DFT results

crystal	space group	theory	result
Al3 La12 Mg1	No. 123	r2SCAN	conventional cell volume 507.2 Å³; number of atoms in the cell 16
ScCo3Si2	P6/mmm	PBE	conventional cell volume (6 atoms) 77.40 Å³; volume per atom 12.90 Å³
NaFe2Sb2	I4/mmm	PET-OMat-S (machine-learned potential)	conventional cell volume (Z = 2) 212.2 Å³
ZrAs	R3m	HSEsol	conventional cell volume (hexagonal axes, 12 atoms) 236.9 Å³
Ag1 La1 Pt2 Zn1	No. 22	PBEsol	conventional cell volume (20 atoms) 390.2 Å³; volume per atom 19.51 Å³
ordered Hf0.8Ti0.2S1.2Se0.8	No. 156	r²SCAN+D3(BJ)	conventional cell volume (15 atoms) 342.8 Å³
Cd1 Hg1 Sb4 Sn2	No. 82	PBEsol	conventional cell volume 548.2 Å³; number of formula units Z 2; volume per atom 34.26 Å³
BaSn2S5	Pccn	rVV10	conventional cell volume (Z = 4) 835.5 Å³
SrRhO4	C2/c	r2SCAN	conventional cell volume (Z = 4) 358.2 Å³; volume per atom 14.93 Å³
C2 Ge2 Hf1 Si3	No. 160	PET-OMat-S (machine-learned potential)	conventional cell volume (hexagonal axes) 363.9 Å³; number of atoms in the cell 24
Ti4Co3Ni	Amm2	r2SCAN	conventional cell volume 210.5 Å³; number of formula units Z 2; volume per atom 13.16 Å³
Ag1 Al2 Au1	No. 123	PBEsol	conventional cell volume 64.69 Å³; number of formula units Z 1